[r²SCAN+rVV10] Cs₂Se₄Sn in C2/m: E_above_hull = 10 meV per atom, cohesive energy of the solid = 3.21 eV atom⁻¹, density ρ = 4.42 g/cm3, E_form (SOC) = -0.947 eV atom⁻¹